[r²SCAN] CsCl-type ruthenium aluminide: volume of the unit cell (2 atoms) = 26.53 Å³